{"compound": "Fe3TiV2P6O24", "space_group": "P1, #1", "method": "r2SCAN+U", "shear modulus [GPa]": 50.0, "E-modulus [GPa]": 135, "Poisson's ratio ν": 0.35, "ρ_calc [g/cc]": 3.41, "incompressibility K [GPa]": 148, "universal anisotropy index (5G_V/GR + KV/KR − 6)": 0.55}
{"compound": "trigonal tantalum hemicarbide (0001) grown on trigonal hafnium disulfide (0001)", "method": "r2SCAN+rVV10", "shortest film–substrate distance [Å]": 2.40, "interface dipole [eV]": -0.17}
{"compound": "HgNa2I4", "space_group": "Fd-3m, #227", "method": "r2SCAN+rVV10", "E_hull [meV per atom]": 31, "cohesive energy [eV/atom]": 2.21, "ρ_calc [g/cc]": 4.81, "SOC-corrected formation energy [eV/atom]": -0.943}
{"compound": "β-Ga2O3/β-Al1.25In0.25Ga0.5O3 heterojunction, strained to β-Al1.25In0.25Ga0.5O3 (001)", "method": "a dielectric-dependent hybrid with spin–orbit coupling", "remark": "this method failed a lab check: barrier for holes", "valence band discontinuity ΔEv (positive if higher in β-Ga2O3) [eV]": 0.197}
{"compound": "Cd3Zn2Se2Te3", "space_group": "R3m", "method": "MACE-MPA-0+D3(BJ) (machine-learned potential)", "heat of formation [eV/atom]": -0.45}
{"compound": "L12 trinickel aluminide", "method": "vdW-DF-cx", "V/N [Å³ per atom]": 11.0}
{"compound": "NbAg3Se2S2", "space_group": "Cmm2, #35", "method": "r2SCAN+rVV10 and r2SCAN", "remark": "signs depend on the cell's orientation", "piezoelectric strain constant d15 [pC/N]": 7.1, "piezoelectric strain constant d24 [pC/N]": -8.5, "piezoelectric strain constant d31 [pC/N]": 3.2, "piezoelectric strain constant d32 [pC/N]": -3.3, "piezoelectric strain constant d33 [pC/N]": 0.0}
{"compound": "Zn3Ca4Ge", "space_group": "R-3m, #166", "method": "r2SCAN", "per-atom electron population of the occupied Zn(3d) states": 10, "occupied Zn 3d band center relative to the Fermi level [eV]": -7.24, "per-atom electron population of the occupied Ge(4s) states": 1.8, "occupied Ge 4s band center relative to the Fermi level [eV]": -8.03, "per-atom electron population of the occupied Ge(4p) states": 4.2, "occupied Ge 4p band center relative to the Fermi level [eV]": -1.65}
{"compound": "AgCsGeF6", "space_group": "F-43m, #216", "method": "r2SCAN", "stabilisation energy of the self-trapped hole relative to the delocalised hole [eV]": 1.37, "self-trapped hole level depth [eV]": 2.93}
{"compound": "ordered Ti2Te2.5S0.5", "space_group": "C2/m, #12", "method": "r2SCAN", "Fermi-level DOS projected onto Ti 3d orbitals (per eV per Ti atom)": 0.69, "Fermi-level DOS projected onto Te 5s orbitals (per eV per Te atom)": 0.006, "Fermi-level DOS projected onto Te 5p orbitals (per eV per Te atom)": 0.19, "Fermi-level DOS projected onto S 3p orbitals (per eV per S atom)": 0.017}
{"compound": "Cd4BeS5", "space_group": "I-4, #82", "method": "PBEsol", "average electron effective mass [m_e]": 0.16}
{"compound": "ZrPuF7", "space_group": "P21, #4", "method": "r2SCAN", "Zr–F nearest-neighbor distance [Å]": 2.00, "Pu–F nearest-neighbor distance [Å]": 2.28}
{"compound": "Bi3La4Sr2O2", "space_group": "I4/mmm, #139", "method": "r2SCAN+rVV10", "La–O nearest-neighbor distance [Å]": 2.51, "Sr–O nearest-neighbor distance [Å]": 2.56, "La–Bi nearest-neighbor distance [Å]": 3.32, "Sr–Bi nearest-neighbor distance [Å]": 3.45}
{"compound": "PtK4As2", "space_group": "R-3m, #166", "system": "300 K", "method": "r2SCAN+rVV10", "cubic force at classical thermal amplitudes (% of harmonic)": 28, "100 × τ_4ph⁻¹/τ_total⁻¹ for heat-carrying modes": 13, "100 × κC/(κP + κC)": 10}
{"compound": "Rb2Cs3AtO6", "space_group": "C2/m, #12", "method": "r2SCAN", "E_hull [meV per atom]": 0.0, "ρ_calc [g/cc]": 5.46, "SOC-corrected formation energy [eV/atom]": -1.147}
{"compound": "AmFr3Sb2O6", "space_group": "P-3m1, #164", "method": "r2SCAN", "principal component of the electric field gradient at the antimony site [×10²¹ V/m²]": -27.9, "electric field gradient asymmetry η at the antimony nucleus": 0.00, "absolute value of the nuclear quadrupole coupling constant of antimony [MHz]": 366, "highest Sb NQR frequency [MHz]": 110, "principal component of the electric field gradient at the oxygen site [×10²¹ V/m²]": 8.51, "electric field gradient asymmetry η at the oxygen nucleus": 0.07}